DFT results

[r²SCAN with HSE06 band edges] zinc-blende GeSi, K dopant on a Ge site (K_Ge): no-phonon line energy for hole trapping by the defect in charge state -1 = 0.63 eV, emission FWHM at 300 K for hole capture in charge state -1 = 0.05 eV